formula  symmetry  functional  total spin mag. moment incl. SO coupling [μB per formula unit]
intermetallic TaMn₄Ni₁₅  P4/mmm, no. 123  r2SCAN  22.04
intermetallic Ni₃Ir₂Ga₃  Cmmm, no. 65  r2SCAN  0.38
intermetallic Ni₃Cu₄Au₂  C2/m, no. 12  r2SCAN  0.64
bismuth protactinium sulfide BiPa₃S₈  R-3m, no. 166  r2SCAN+rVV10  0.24
intermetallic V₃WIr₄  Cmmm, no. 65  r2SCAN  0.67
intermetallic YTi₂Sn  Cmcm, no. 63  r2SCAN  0.36
actinium bismuth oxide Ac₆BiO₁₂  R-3, no. 148  r2SCAN  0.86
FrMn5Se8  C2/m  r2SCAN  20.00
Zr9Ir7In14  Fm-3m  r2SCAN  0.13
tantalum tungsten selenide Ta₃WSe₈  Cm, no. 8  r2SCAN+rVV10  0.87
Sc6Sb2P  P-62m  r2SCAN  2.11
intermetallic La₇Ir₂Sn₂  Imm2, no. 44  r2SCAN  1.96